Computed values

Crystal	Symmetry	Case	Method	Surface energy [J/m2]
CsKSb	R-3m	(01-12) surface	DFT-r2SCAN	0.23
Ga2MnO8Te(010)	Cmmm	terminated by 2 O over MnGa2TeO4	r2SCAN+U	0.53
IrMo3(110)	Pm-3n	-	DFT-r2SCAN	3.05
AuCd4(121)	I4/m	-	r2SCAN+rVV10	0.60